Calculated properties

According to PET-OMAD-S (machine-learned potential), tetragonal V3Mo4 (space group I4/mmm) has a unit-cell volume of 198.9 Å³, a number of atoms in the cell of 14 and a volume per atom of 14.21 Å³.

At the r2SCAN level, tetragonal Ti2Pd2Cu2InGa (space group P-4m2) shows a unit cell volume of 119.4 Å³, a number of atoms in the cell of 8 and a volume per atom of 14.93 Å³.

According to rev-vdW-DF2, monoclinic PbGeBr2Cl2 (space group P21/m) has a unit-cell volume (Z = 2) of 344.0 Å³.

According to r2SCAN, rhombohedral NaLa12Sn2VO24 (space group R-3) has a unit cell volume (hexagonal axes) of 2017 Å³ and a number of atoms in the cell of 120.

According to r2SCAN, orthorhombic LiCa2Si3 (space group Fmmm) has a volume of the conventional unit cell of 1020 Å³ and a number of formula units Z of 8.

At the Stillinger-Weber (force field) level, Hg2STe (space group R3m) shows a unit cell volume (hexagonal axes) of 1045 Å³ and a number of atoms in the cell of 36.

At the rev-vdW-DF2 level, Pb2Zn2SeTe3 (space group P3m1) shows a cell volume V of 287.9 Å³, a number of atoms in the cell of 8 and a volume per atom of 35.99 Å³.

According to r2SCAN, orthorhombic ordered Cu2Te0.5Se2.5 (space group Pmmn) has a unit-cell volume (20 atoms) of 419.2 Å³ and a volume per atom of 20.96 Å³.